Computed values

formula  space group  method  result
AgBiTe2  P4/mmm  r2SCAN+rVV10  unit-cell volume (4 atoms) 117.7 Å³
PtIn2  Fm-3m  DFT-PBEsol  unit-cell volume (Z = 4) 259.1 Å³; volume per atom 21.59 Å³